Calculated properties

According to HSE06+D3(BJ), C10H10Cl4N2Pt (C2/m, monoclinic) has a volume of the conventional unit cell (54 atoms) of 619.7 Å³.
According to DFT-PBEsol, Cd2PCl (P3m1, trigonal) has a volume of the conventional unit cell of 108.7 Å³, a number of formula units Z of 1 and a volume per atom of 27.19 Å³.
At the DFT-r2SCAN level, MgIr2Al (Fm-3m) shows a volume of the conventional unit cell (Z = 4) of 222.9 Å³.
At the DFT (LDA) level, AsSeCl (P63mc, hexagonal) shows a volume of the conventional unit cell of 135.6 Å³ and a number of atoms in the cell of 6.
At the r2SCAN+rVV10 level, TlPdPS4 (I4/mcm, tetragonal) shows a volume of the conventional unit cell of 747.0 Å³, a number of formula units Z of 4 and a volume per atom of 26.68 Å³.
At the PBE+U level, Au2NiFeF7 (Imma) shows a volume of the conventional unit cell of 616.9 Å³ and a number of formula units Z of 4.
At the SevenNet-0 (machine-learned potential) level, SrFeHgGa2 (P4/mmm) (remark: not the ground state) shows a volume of the conventional unit cell (5 atoms) of 110.5 Å³.
According to r2SCAN+rVV10, In2GeTe (P-4m2, tetragonal) has a volume of the conventional unit cell (4 atoms) of 128.7 Å³.
At the rMS-RPBEl level, antiperovskite Sc3CSn shows a volume of the conventional unit cell of 94.54 Å³ and a number of formula units Z of 1.
At the DFT-PBEsol level, potassium thallium indium chloride (KTlIn2Cl4) (P2/m, monoclinic) shows a volume of the conventional unit cell of 248.6 Å³ and a number of atoms in the cell of 8.
At the HSE06+D3 level, C20H28S4 (P-1, triclinic) shows a volume of the conventional unit cell of 489.5 Å³ and a number of formula units Z of 1.
At the DFT-r2SCAN level, RbAg2F4 (C2/c) shows a volume of the conventional unit cell of 482.2 Å³ and a number of atoms in the cell of 28.